DFT results

| compound | symmetry | functional | result |
|---|---|---|---|
| monoclinic SeS2 | C2, #5 | r2SCAN+rVV10 | shear modulus 7.4 GPa; tensile modulus 19.3 GPa; Poisson's ratio 0.30; calculated density 2.93 g/cm3; bulk modulus B 12.1 GPa; universal anisotropy 16 |
| Sc2CI | P63/mmc | r2SCAN meta-GGA | shear modulus 60 GPa; tensile modulus 145 GPa |
| LaNi4B | P6/mmm | r2SCAN meta-GGA | shear modulus 71.1 GPa; tensile modulus 185 GPa; Poisson's ratio 0.30; calculated density 8.26 g/cm3; bulk modulus B 155 GPa; universal anisotropy 0.05 |
| In2TeSe4 | I4/m | r2SCAN+rVV10 | shear modulus 18 GPa; tensile modulus 44 GPa |
| tetragonal AlGaPd2Ba | P4/nmm, #129 | r2SCAN meta-GGA | shear modulus 14.1 GPa; tensile modulus 39.1 GPa; Poisson's ratio 0.39; calculated density 6.91 g/cm3; bulk modulus B 51.2 GPa; universal anisotropy 6.2 |
| K3GdF6 | P21/c | r2SCAN meta-GGA | shear modulus 13.4 GPa; tensile modulus 35.3 GPa; Poisson's ratio 0.32; calculated density 3.42 g/cm3; bulk modulus B 32.5 GPa; universal anisotropy 0.49 |
| Ti2WSi2 | P4/mbm | r2SCAN meta-GGA | shear modulus 125 GPa; tensile modulus 308 GPa; Poisson's ratio 0.23; calculated density 7.60 g/cm3; bulk modulus B 187 GPa; universal anisotropy 0.24 |
| monoclinic Fe2As3P | Pm, #6 | r2SCAN meta-GGA | shear modulus 135 GPa; tensile modulus 315 GPa; Poisson's ratio 0.17; calculated density 7.07 g/cm3; bulk modulus B 156 GPa; universal anisotropy 0.41 |
| Sr6Se5 | C2/m | r2SCAN+rVV10 | shear modulus 26.1 GPa; tensile modulus 64.0 GPa; Poisson's ratio 0.23; calculated density 4.22 g/cm3; bulk modulus B 39.0 GPa; universal anisotropy 0.36 |
| triclinic MnC4H2N8·6H2O | P-1, #2 | r2SCAN+rVV10 | shear modulus 9 GPa; tensile modulus 23 GPa |
| LuZrMnB6 | Pmma | r2SCAN meta-GGA | shear modulus 220 GPa; tensile modulus 500 GPa |
| tetragonal GaMgSrGe2 | I-4m2, #119 | r2SCAN meta-GGA | shear modulus 22.7 GPa; tensile modulus 59.5 GPa; Poisson's ratio 0.31; calculated density 4.85 g/cm3; bulk modulus B 52.9 GPa; universal anisotropy 0.49 |
| triclinic Cu5Ba10O17 | P-1, #2 | r2SCAN meta-GGA | shear modulus 38 GPa; tensile modulus 99 GPa |
| rhombohedral PbNaF3 | R3c, #161 | r2SCAN meta-GGA | shear modulus 14 GPa; tensile modulus 36 GPa |
| orthorhombic AlGaCuIr | Cmme, #67 | r2SCAN meta-GGA | shear modulus 93.1 GPa; tensile modulus 240 GPa; Poisson's ratio 0.29; calculated density 10.9 g/cm3; bulk modulus B 191 GPa; universal anisotropy 0.19 |
| Sc7Ge2Te2 | C2/m | r2SCAN meta-GGA | shear modulus 44 GPa; tensile modulus 112 GPa |